{"compound": "PtNi4Co4", "space_group": "I4/mmm", "method": "r²SCAN", "magnetisation [T]": 1.24, "spin polarisation at Fermi level [%]": -66}
{"compound": "Al2Zr3N", "space_group": "P4132", "method": "r²SCAN", "magnetisation [T]": 0.063, "spin polarisation at Fermi level [%]": -30}
{"compound": "MoBiF6", "space_group": "R-3", "method": "r²SCAN+U", "magnetisation [T]": 0.27}
{"compound": "Cu2MnTi3P6O24", "space_group": "P1", "method": "r²SCAN+U", "magnetisation [T]": 0.080, "spin polarisation at Fermi level [%]": 100}
{"compound": "Rb2SrMnF6", "space_group": "Fm-3m", "method": "r²SCAN+U", "magnetisation [T]": 0.33}
{"compound": "CoYRbCl6", "space_group": "C2", "method": "r²SCAN+U+rVV10", "magnetisation [T]": 0.13}
{"compound": "NaMnCrCl6", "space_group": "P-31c", "method": "r²SCAN+U", "magnetisation [T]": 0.44}
{"compound": "V3Ti", "space_group": "Fm-3m", "method": "r²SCAN", "magnetisation [T]": 0.17, "spin polarisation at Fermi level [%]": -3}